non-crystalline La₂₀.₉Al₁₆.₂Zr₂.₄O₆₀.₅ | r²SCAN+rVV10 (remark: a learned potential made the glass; this method failed its lab check; its conductivities tend to be low) | Allen-Feldman thermal conductivity (600 K) 0.876 W/(m K)
amorphous Hf63La37 oxide | r²SCAN+rVV10 (remark: a learned potential made the glass; this method failed its lab check; its conductivities tend to be low) | Allen-Feldman thermal conductivity (600 K) 0.894 W/(m K)
non-crystalline AsSbTe (atomic ratio As:Sb:Te = 37:22:41) | r²SCAN+rVV10 (remark: a learned potential made the glass; this method failed its lab check; its conductivities tend to be low) | Allen-Feldman thermal conductivity (100 K) 0.134 W/(m K) | Allen-Feldman thermal conductivity (150 K) 0.140 W/(m K) | Allen-Feldman thermal conductivity (200 K) 0.142 W/(m K) | Allen-Feldman thermal conductivity (250 K) 0.143 W/(m K) | Allen-Feldman thermal conductivity (400 K) 0.144 W/(m K) | Allen-Feldman thermal conductivity (500 K) 0.144 W/(m K)
amorphous Ta67Bi17Si16 oxide | r²SCAN+rVV10 (remark: a learned potential made the glass; this method failed its lab check; its conductivities tend to be low) | Allen-Feldman thermal conductivity (100 K) 0.329 W/(m K) | Allen-Feldman thermal conductivity (150 K) 0.437 W/(m K) | Allen-Feldman thermal conductivity (200 K) 0.516 W/(m K) | Allen-Feldman thermal conductivity (250 K) 0.575 W/(m K) | Allen-Feldman thermal conductivity (400 K) 0.677 W/(m K) | Allen-Feldman thermal conductivity (500 K) 0.712 W/(m K)
non-crystalline Hf₂₉.₉La₄.₁O₆₆ | r²SCAN+rVV10 (remark: a learned potential made the glass; this method failed its lab check; its conductivities tend to be low) | Allen-Feldman thermal conductivity (100 K) 0.410 W/(m K) | Allen-Feldman thermal conductivity (150 K) 0.561 W/(m K) | Allen-Feldman thermal conductivity (200 K) 0.675 W/(m K) | Allen-Feldman thermal conductivity (250 K) 0.757 W/(m K) | Allen-Feldman thermal conductivity (400 K) 0.889 W/(m K) | Allen-Feldman thermal conductivity (500 K) 0.929 W/(m K)
non-crystalline GeTeSe (atomic ratio Ge:Te:Se = 14:36:50) | r²SCAN+rVV10 (remark: a learned potential made the glass; this method failed its lab check; its conductivities tend to be low) | Allen-Feldman thermal conductivity (100 K) 0.118 W/(m K) | Allen-Feldman thermal conductivity (150 K) 0.123 W/(m K) | Allen-Feldman thermal conductivity (200 K) 0.125 W/(m K) | Allen-Feldman thermal conductivity (250 K) 0.126 W/(m K) | Allen-Feldman thermal conductivity (400 K) 0.127 W/(m K) | Allen-Feldman thermal conductivity (500 K) 0.127 W/(m K)
non-crystalline Si–Ca–Y–O–N (28.5 at.% Si, 6.7 at.% Ca, 4.4 at.% Y, 40.5 at.% O and 19.9 at.% N) | r²SCAN+rVV10 (remark: a learned potential made the glass; this method failed its lab check; its conductivities tend to be low) | Allen-Feldman thermal conductivity (100 K) 0.400 W/(m K) | Allen-Feldman thermal conductivity (150 K) 0.568 W/(m K) | Allen-Feldman thermal conductivity (200 K) 0.686 W/(m K) | Allen-Feldman thermal conductivity (250 K) 0.773 W/(m K) | Allen-Feldman thermal conductivity (400 K) 0.926 W/(m K) | Allen-Feldman thermal conductivity (500 K) 0.980 W/(m K)
non-crystalline GeTeSe (atomic ratio Ge:Te:Se = 34:15:51) | r²SCAN+rVV10 (remark: a learned potential made the glass; this method failed its lab check; its conductivities tend to be low) | Allen-Feldman thermal conductivity (100 K) 0.131 W/(m K) | Allen-Feldman thermal conductivity (150 K) 0.140 W/(m K) | Allen-Feldman thermal conductivity (200 K) 0.144 W/(m K) | Allen-Feldman thermal conductivity (250 K) 0.145 W/(m K) | Allen-Feldman thermal conductivity (400 K) 0.148 W/(m K) | Allen-Feldman thermal conductivity (500 K) 0.148 W/(m K)
amorphous As19S44Se37 | r²SCAN+rVV10 (remark: a learned potential made the glass; this method failed its lab check; its conductivities tend to be low) | Allen-Feldman thermal conductivity (600 K) 0.134 W/(m K)
amorphous Si53N26H13O8 at 2.185 g/cm³ | r²SCAN+rVV10 (remark: a learned potential made the glass; this method failed its lab check; its conductivities tend to be low) | Allen-Feldman thermal conductivity (100 K) 0.329 W/(m K) | Allen-Feldman thermal conductivity (150 K) 0.459 W/(m K) | Allen-Feldman thermal conductivity (200 K) 0.544 W/(m K) | Allen-Feldman thermal conductivity (250 K) 0.600 W/(m K) | Allen-Feldman thermal conductivity (400 K) 0.686 W/(m K) | Allen-Feldman thermal conductivity (500 K) 0.713 W/(m K)
non-crystalline Si–Al–O–N (33 at.% Si, 2.1 at.% Al, 56.5 at.% O and 8.4 at.% N) | r²SCAN+rVV10 (remark: a learned potential made the glass; this method failed its lab check; its conductivities tend to be low) | Allen-Feldman thermal conductivity (100 K) 0.454 W/(m K) | Allen-Feldman thermal conductivity (150 K) 0.656 W/(m K) | Allen-Feldman thermal conductivity (200 K) 0.800 W/(m K) | Allen-Feldman thermal conductivity (250 K) 0.905 W/(m K) | Allen-Feldman thermal conductivity (400 K) 1.09 W/(m K) | Allen-Feldman thermal conductivity (500 K) 1.16 W/(m K)
non-crystalline Hf–La–O–N (22.2 at.% Hf, 16.8 at.% La, 43.9 at.% O and 17.1 at.% N) | r²SCAN+rVV10 (remark: a learned potential made the glass; this method failed its lab check; its conductivities tend to be low) | Allen-Feldman thermal conductivity (600 K) 0.816 W/(m K)
amorphous Sn9Te74S17 | r²SCAN+rVV10 (remark: a learned potential made the glass; this method failed its lab check; its conductivities tend to be low) | Allen-Feldman thermal conductivity (600 K) 0.137 W/(m K)
non-crystalline Ta₂₇.₁Lu₂O₇₀.₈ | r²SCAN+rVV10 (remark: a learned potential made the glass; this method failed its lab check; its conductivities tend to be low) | Allen-Feldman thermal conductivity (100 K) 0.354 W/(m K) | Allen-Feldman thermal conductivity (150 K) 0.473 W/(m K) | Allen-Feldman thermal conductivity (200 K) 0.559 W/(m K) | Allen-Feldman thermal conductivity (250 K) 0.623 W/(m K) | Allen-Feldman thermal conductivity (400 K) 0.732 W/(m K) | Allen-Feldman thermal conductivity (500 K) 0.769 W/(m K)
amorphous Si45C23H21N11 at 2.408 g/cm³ | r²SCAN+rVV10 (remark: a learned potential made the glass; this method failed its lab check; its conductivities tend to be low) | Allen-Feldman thermal conductivity (600 K) 1.08 W/(m K)
non-crystalline Sn₂₃Ga₁₂.₄O₆₄.₆ | r²SCAN+rVV10 (remark: a learned potential made the glass; this method failed its lab check; its conductivities tend to be low) | Allen-Feldman thermal conductivity (100 K) 0.442 W/(m K) | Allen-Feldman thermal conductivity (150 K) 0.598 W/(m K) | Allen-Feldman thermal conductivity (200 K) 0.706 W/(m K) | Allen-Feldman thermal conductivity (250 K) 0.782 W/(m K) | Allen-Feldman thermal conductivity (400 K) 0.903 W/(m K) | Allen-Feldman thermal conductivity (500 K) 0.940 W/(m K)